Crystal; Space group; Method; Remark; Result
CdNaRbSe2; I-4m2, #119; GGA-PBEsol; -; "elastic constant C13 10.68 GPa; elastic constant C33 32.33 GPa; elastic constant C44 4.57 GPa; Poisson's ratio (Hill average) 0.304; longitudinal speed of sound in a polycrystal 2.772 km/s; transverse speed of sound in a polycrystal 1.470 km/s"
AsAuSn; R3m, #160; GGA-PBEsol; -; "elastic constant C13 34.59 GPa; elastic constant C33 230.6 GPa; elastic constant C44 6.25 GPa; Poisson's ratio (Hill average) 0.338"
Ag2BiGaO4; P-3m1, #164; GGA-PBEsol; -; "elastic constant C13 92.11 GPa; elastic constant C33 344.6 GPa; elastic constant C44 11.75 GPa; Poisson's ratio (Hill average) 0.394; longitudinal speed of sound in a polycrystal 4.243 km/s; transverse speed of sound in a polycrystal 1.774 km/s"
C2Cs2MgO6; R-3m, #166; GGA-PBEsol; doubtful: it relaxed to a cell whose proportions differ from the given one's by over 8%; "elastic constant C13 17.06 GPa; elastic constant C33 11.51 GPa; elastic constant C44 13.52 GPa; Poisson's ratio (Hill average) 0.243; longitudinal speed of sound in a polycrystal 3.462 km/s; transverse speed of sound in a polycrystal 2.017 km/s"